Compound; Space group; Method; Result
TaNiGe; P4/nmm, tetragonal; r²SCAN; resistivity–mean free path product along the worst axis 22.8 ×10⁻¹⁶ Ω m²
V₂Co₃Ga₂; R-3m, rhombohedral; r²SCAN; "resistivity–mean free path product along the worst axis 22.6 ×10⁻¹⁶ Ω m²; spin polarization P of the electric current -18 %"
Ca₂MgAu₉Zn₂; C222, orthorhombic; r²SCAN; resistivity–mean free path product along the worst axis 19.9 ×10⁻¹⁶ Ω m²
Pt12In3Sb; P4/mmm; r²SCAN; resistivity–mean free path product along the worst axis 40.6 ×10⁻¹⁶ Ω m²
ScNiGa3; Pnma; r²SCAN; resistivity–mean free path product along the worst axis 39.7 ×10⁻¹⁶ Ω m²
LaMg₃Rh₈; R3m, rhombohedral; r²SCAN; resistivity–mean free path product along the worst axis 12.1 ×10⁻¹⁶ Ω m²
SrLa₂Bi₂; P4/mbm, tetragonal; r²SCAN+rVV10; resistivity–mean free path product along the worst axis 112 ×10⁻¹⁶ Ω m²
KPt2Pb2; C2/m; r²SCAN; resistivity–mean free path product along the worst axis 29.7 ×10⁻¹⁶ Ω m²
Pd₂AuO₄; I4₁/a, tetragonal; r²SCAN; resistivity–mean free path product along the worst axis 901 ×10⁻¹⁶ Ω m²
CoNiGa₃; P2/m, monoclinic; r²SCAN; "resistivity–mean free path product along the worst axis 18.7 ×10⁻¹⁶ Ω m²; spin polarization P of the electric current 22 %"
ScCu₄Zn₄; I4/mmm, tetragonal; r²SCAN; resistivity–mean free path product along the worst axis 12.5 ×10⁻¹⁶ Ω m²
Zn₃GaAl; C2/m, monoclinic; r²SCAN; resistivity–mean free path product along the worst axis 12.8 ×10⁻¹⁶ Ω m²
Co₂Ni₅Rh; Pbam, orthorhombic; r²SCAN; "resistivity–mean free path product along the worst axis 11.8 ×10⁻¹⁶ Ω m²; spin polarization P of the electric current 66 %"
Ce3Al; P21/m; r²SCAN; "resistivity–mean free path product along the worst axis 33.7 ×10⁻¹⁶ Ω m²; spin polarization P of the electric current -48 %"
Sc₄PSe₃; Cmmm, orthorhombic; r²SCAN; resistivity–mean free path product along the worst axis 23.1 ×10⁻¹⁶ Ω m²
Zr₂VCo₂; Immm, orthorhombic; r²SCAN; resistivity–mean free path product along the worst axis 13.7 ×10⁻¹⁶ Ω m²